Computed values

1. CaMgCu2Sb2 in P-3m1: optPBE-vdW unit cell volume (6 atoms) 130.2 Å³, volume per atom 21.70 Å³
2. NbW2Mo3 in Cmmm: DFT-r2SCAN cell volume V 192.8 Å³, number of formula units Z 2, volume per atom 16.06 Å³
3. Heusler FeCo2Ge: DFT-r2SCAN unit-cell volume (Z = 4) 185.4 Å³
4. SiSn in Pmm2, #25: DFT-PBEsol volume of the conventional unit cell 214.6 Å³, number of formula units Z 4, volume per atom 26.82 Å³
5. Al5Cu2Ba in Immm, #71: DFT-r2SCAN cell volume 299.2 Å³, number of formula units Z 2
6. ZnAl2GeO6 in R3: DFT-r2SCAN unit cell volume (hexagonal axes, 30 atoms) 273.0 Å³
7. C13H16N4O2 in P2_12_12, #18: r2SCAN+rVV10 cell volume (70 atoms) 605.5 Å³
8. CsCl-type tin telluride: DFT-PBEsol unit cell volume (Z = 1) 55.27 Å³, volume per atom 27.63 Å³
9. Zr6CuTe2 in P-62m: DFT-r2SCAN unit cell volume (Z = 1) 193.7 Å³
10. Al3CuRu in I4mm, #107: DFT-r2SCAN volume of the conventional unit cell (Z = 2) 135.2 Å³
11. GaY3O in Cmcm, #63: DFT-r2SCAN unit-cell volume 421.8 Å³, number of atoms in the cell 20
12. KVO2S in P4mm: DFT-PBEsol unit cell volume 83.31 Å³, number of formula units Z 1